Compound, Space group, Functional, Result
NbTi3O8, "Immm, No. 71", PET-OMat-S (machine-learned potential), unit cell volume 267.0 Å³; number of atoms in the cell 24
HgZn2F6, "C2/m, No. 12", HSE06 hybrid DFT, unit cell volume 252.4 Å³; number of atoms in the cell 18
K2CdGeBr6, R3, r²SCAN+rVV10, "unit cell volume (hexagonal axes, Z = 3) 939.9 Å³; volume per atom 31.33 Å³"
ScPtZn2, Pmmn, r2SCAN meta-GGA, unit cell volume (8 atoms) 124.6 Å³
TaWC2, "Pmm2, No. 25", PET-MAD-S 1.6 (machine-learned potential), unit cell volume (4 atoms) 44.09 Å³
AgP2BiSe6, "R-3, No. 148", r²SCAN+D3(BJ), unit cell volume (hexagonal axes) 1536 Å³; number of formula units Z 6
ZrTa2Tc2Os, "P3m1, No. 156", r2SCAN meta-GGA, unit cell volume 98.52 Å³; number of atoms in the cell 6
Tl4PbBi3, "Pmm2, No. 25", r2SCAN meta-GGA, unit cell volume 254.3 Å³; number of formula units Z 1
KAsO3, R-3, r2SCAN meta-GGA, unit cell volume (hexagonal axes) 394.4 Å³; number of formula units Z 6; volume per atom 13.15 Å³
La2Ni2Ge2C, "C2/m, No. 12", r2SCAN meta-GGA, unit cell volume (14 atoms) 261.4 Å³
CuRhSe4, "P2_1/c, No. 14", r2SCAN meta-GGA, unit cell volume 225.8 Å³; number of formula units Z 2
C28H24N2O4Te4, "P-1, No. 2", rVV10, unit cell volume (62 atoms) 700.3 Å³
LiNiPdSi, F-43m, r2SCAN meta-GGA, unit cell volume (16 atoms) 186.6 Å³; volume per atom 11.66 Å³
rock-salt AgCl, Fm-3m, GGA-PBEsol, unit cell volume (Z = 4) 161.4 Å³
Mo3Ni, "Pm-3m, No. 221", r2SCAN meta-GGA, unit cell volume (4 atoms) 57.31 Å³
Fe2Sn, P-3m1, PET-OMat-S (machine-learned potential), unit cell volume 45.07 Å³; number of formula units Z 1